Computed values

monoclinic Y₂O(CN₂)₂ in C2/c; r²SCAN (remark: without LO-TO splitting); ω_max(Γ): 2079 1/cm
Sr3GeO5 in I4cm; r²SCAN (remark: without LO-TO splitting); ω_max(Γ): 790 1/cm
rhombohedral ordered Mg₀.₅Cd₀.₅Se₀.₅Te₀.₅ in R3m; PET-OMat-S (machine-learned potential) (remark: without LO-TO splitting); ω_max(Γ): 231 1/cm
InSbSe in Pm; r2SCAN+rVV10 (remark: without LO-TO splitting); ω_max(Γ): 214 1/cm
rhombohedral Ta₂GaGe in R3m; r²SCAN (remark: without LO-TO splitting); ω_max(Γ): 243 1/cm
rhombohedral Cs₂AuF in R3̄m; HSE (remark: without LO-TO splitting); ω_max(Γ): 134 1/cm
Sr2Sc2O5 in C2/m; GGA-PBEsol (remark: without LO-TO splitting); ω_max(Γ): 600 1/cm
tetragonal PdRu₈ in I4/mmm; MACE-MPA-0 (machine-learned potential) (remark: without LO-TO splitting); ω_max(Γ): 186 1/cm
tetragonal BaMg₂V₂O₈ in I4₁/acd; r²SCAN (remark: without LO-TO splitting); ω_max(Γ): 937 1/cm
Co4Al3Ge in P4/mmm, -3% biaxial strain in the (001) plane; r²SCAN (remark: doubtful; without LO-TO splitting); ω_max(Γ): 392 1/cm
trigonal Pb₂CdI₆ in P3̄1m; r2SCAN+rVV10 (remark: without LO-TO splitting); ω_max(Γ): 121 1/cm
orthorhombic AuF₂ in Cmce; r2SCAN+rVV10 (remark: without LO-TO splitting); ω_max(Γ): 470 1/cm
orthorhombic Zn₃Ag in Cmmm, same cell size and shape as Cd₃Ag; GGA-PBEsol (remark: without LO-TO splitting); ω_max(Γ): 80 1/cm
C15 LaIr₂; optB88-vdW (remark: without LO-TO splitting); ω_max(Γ): 190 1/cm
tetragonal Zn₂CoO₄ in P4₁22; r2SCAN+U (remark: without LO-TO splitting); ω_max(Γ): 673 1/cm
GdScSn in I4/mmm; PET-OMat-S (machine-learned potential) (remark: without LO-TO splitting); ω_max(Γ): 220 1/cm
tetragonal Na₂CuAsS₄ in I4̄2m; r²SCAN (remark: without LO-TO splitting); ω_max(Γ): 379 1/cm
monoclinic C₅H₈NO₃PS in P2₁/c; r2SCAN+D3(BJ) (remark: without LO-TO splitting); ω_max(Γ): 3219 1/cm
tetragonal Al₂GeSe in I4̄2d; r²SCAN (remark: without LO-TO splitting); ω_max(Γ): 395 1/cm
cubic CuMgCr₄Se₈ in F4̄3m; r²SCAN (remark: without LO-TO splitting); ω_max(Γ): 310 1/cm
Mg30MnFeO32 in Pmmm; r2SCAN+U (remark: without LO-TO splitting); ω_max(Γ): 633 1/cm
orthorhombic Ag₂Al in Cmmm; PET-MAD-S 1.6 (machine-learned potential) (remark: without LO-TO splitting); ω_max(Γ): 235 1/cm
CdYAsSe in R3m; vdW-DF-cx (remark: without LO-TO splitting); ω_max(Γ): 220 1/cm
orthorhombic Hf₂ZrGa₃Al₆ in Fmmm, biaxial ε_∥ = -0.8%, (001) plane; PET-MAD-S 1.6 (machine-learned potential) (remark: without LO-TO splitting); ω_max(Γ): 326 1/cm
ZnH4C4O4 in C2/c; r²SCAN (remark: without LO-TO splitting); ω_max(Γ): 3096 1/cm
tetragonal Sr₄GeS₅ in I4, pressurized to 1 GPa; r²SCAN (remark: without LO-TO splitting); ω_max(Γ): 274 1/cm
cubic Cd₇Al in Fm3̄m; GGA-PBEsol (remark: without LO-TO splitting); ω_max(Γ): 194 1/cm
orthorhombic NbIr₅ in Cmmm; GGA-PBEsol (remark: without LO-TO splitting); ω_max(Γ): 235 1/cm
cubic Nb₃CrC₄ in Pm3̄m, biaxial ε_∥ = +1%, (001) plane; r²SCAN (remark: without LO-TO splitting); ω_max(Γ): 614 1/cm
rhombohedral Nb₂WB₆ in R3̄m; HISS (remark: without LO-TO splitting); ω_max(Γ): 896 1/cm
tetragonal LaRu₂GeP in I4mm, biaxial ε_∥ = +2%, (001) plane; GGA-PBEsol (remark: without LO-TO splitting); ω_max(Γ): 343 1/cm
orthorhombic perovskite BaHfS₃; r²SCAN (remark: without LO-TO splitting); ω_max(Γ): 360 1/cm